Simulation summary

compound, symmetry, theory, result
Ba3Au3Zn2, Cmcm, r²SCAN, states at the Fermi level per eV per atom of its element (Ba 5d) 0.95; states at the Fermi level per eV per atom of its element (Au 5d) 0.047; states at the Fermi level per eV per atom of its element (Zn 3d) 0.005
Ba3AgFe2O9, P-3m1, r²SCAN+U, states at the Fermi level per eV per atom of its element (Ag 4d) 0.29; states at the Fermi level per eV per atom of its element (Ba 5d) 0.005; states at the Fermi level per eV per atom of its element (Fe 3d) 0.073; states at the Fermi level per eV per atom of its element (O 2p) 0.24
YCo2GeB, I4mm, r²SCAN, states at the Fermi level per eV per atom of its element (Y 4d) 0.69; states at the Fermi level per eV per atom of its element (Co 3d) 0.55; states at the Fermi level per eV per atom of its element (Ge 4s) 0.015; states at the Fermi level per eV per atom of its element (Ge 4p) 0.27; states at the Fermi level per eV per atom of its element (B 2p) 0.097
Hf2ZrSe, Cmcm, r²SCAN, states at the Fermi level per eV per atom of its element (Hf 5d) 0.55; states at the Fermi level per eV per atom of its element (Zr 4d) 0.61; states at the Fermi level per eV per atom of its element (Se 4p) 0.032